Calculated properties

CuHg2AlS4 (I-4) | HSEsol | calculated band gap 1.38 eV
LaMg2Sn2 (I4/mmm) | r2SCAN meta-GGA (remark: metallic, and in good metals electrons carry most of the heat) | bulk over shear modulus 2.38 | longitudinal sound speed 3.98 km/s | transverse sound speed 2.07 km/s | mean sound speed 2.31 km/s | Debye temperature 230 K | minimum lattice thermal conductivity 0.50 W/(m K)
L12 FePd3, XPS Pd 3d signal, reference: palladium, in space group 225 | r2SCAN meta-GGA | binding energy from the Fermi level 335.76 eV | binding energy shift 0.68 eV | initial state part of the shift 0.37 eV | screening part of the shift 0.31 eV
C7H8ClNOZn (P2_12_12_1) | r2SCAN with spin–orbit coupling | valence spin splitting 0.00 meV | conduction spin splitting 0.00 meV
HfZr2TiN2 (Pm) | HSEsol | volume 14.5 Å³/atom
Ca2AuZn4Si3 (P-4m2) | r2SCAN meta-GGA | reflectance (450 nm) 53 % | reflectance (550 nm) 46 % | reflectance (633 nm) 43 % | reflectance (650 nm) 43 %
NaCl-type SrS, Cr-on-Sr substitution (Cr_Sr) | HSE06 hybrid DFT | transition level above valence band (+1/0) 1.33 eV | transition level below conduction band (+1/0) 2.12 eV | transition level above valence band (0/-1) 2.85 eV | transition level below conduction band (0/-1) 0.60 eV
Cs3RbAu2P2 (Pm) | r2SCAN+rVV10 | hole mass (at 4° from [10−1]) 0.90 m_e | hole mass (along b) 1.2 m_e | hole mass (at 2° from [101]) 3.3 m_e
Co8Ir15Zn9 (P3m1) | r2SCAN meta-GGA | energy of formation -0.09 eV/atom
Hf2Ni9Al (P4/mmm) | r2SCAN meta-GGA | plasma frequency 2.42 eV | rms Fermi velocity 2.61 ×10⁵ m/s | resistivity times mean free path 32.7 ×10⁻¹⁶ Ω m² | lowest plasma frequency 2.17 eV | highest plasma frequency 2.53 eV | resistivity times mean free path along best axis 29.2 ×10⁻¹⁶ Ω m²
CoAsS4 (C2/m) | r2SCAN+rVV10 | mean electron mass 2.12 m_e
Sc5Ni2Au (I4/mcm) | r2SCAN meta-GGA | calculated band gap with spin-orbit coupling 0.00 eV
PaTcH5 (Immm) | r2SCAN meta-GGA | electrons per atom (filled shells, H 1s) 1.0 | band centre from the Fermi level (filled shells, H 1s) -5.76 eV
Y2Pd2B2CN (P4mm) | r2SCAN meta-GGA | mean Bader charge (Y) 1.92 e | mean Bader charge (Pd) -0.45 e | mean Bader charge (B) 0.81 e | mean Bader charge (C) -2.40 e | mean Bader charge (N) -2.16 e
AgAl5 (P-3m1) | DFT (PBEsol) | volume 16.2 Å³/atom
Sr3Pt7Al2 (R-3m) | r2SCAN meta-GGA | shear modulus 55.8 GPa | Young's modulus 146 GPa | Poisson ratio 0.31 | density 12.1 g/cm³ | hydrostatic bulk modulus 126 GPa | universal anisotropy index 0.21